γs-lithium iron silicate by r2SCAN+U -> single-axis rms displacement u_rms (Li, 298 K) 0.104 Å, single-axis rms displacement u_rms (Fe, 298 K) 0.089 Å, single-axis rms displacement u_rms (Si, 298 K) 0.069 Å, single-axis rms displacement u_rms (O, 298 K) 0.085 Å